{"compound": "MoMnSb", "space_group": "F-43m", "method": "r2SCAN", "electronic density of states N(EF) with SO coupling [per eV per atom]": 0.07}
{"compound": "monoclinic Fe5(PO4)2(P2O7)2", "space_group": "P21, no. 4", "method": "r2SCAN+U shifted to the HSE06 gap", "calculated energy difference ΔE (absorption onset minus band gap) [eV]": 0.44, "lowest photon energy with direct absorption coefficient α_dir ≥ 10 μm⁻¹ [eV]": 3.53, "α_direct at λ = 589 nm [per μm]": 0.049, "ideal solar conversion efficiency of a 0.5 micron thick PV cell without phonon-assisted absorption [%]": 8.9}
{"compound": "monoclinic RbNa2ZrF8", "space_group": "P2/m, no. 10", "method": "r2SCAN shifted to the HSE06 gap", "589 nm refractive index for polarization 12° off the c-axis": 1.38, "refractive index at 589 nm for light polarized along b": 1.39, "n (λ = 589 nm, E at 13° to a)": 1.51}
{"compound": "orthorhombic RbTa3O6(TeO3)2", "space_group": "Pbcm, no. 57", "method": "r2SCAN", "formation energy from the elements [eV atom⁻¹]": -2.4}